First-principles data

Within r2SCAN, the O interstitial (O_{i}) in trigonal Ti5Sb6 (#163) is found to have an E_bind (single O interstitial) of 2.40 eV, a relaxation volume of one O interstitial of 5.0 Å³ and a net cell magnetic moment change ΔM for one added O atom of 0.00 μ_B.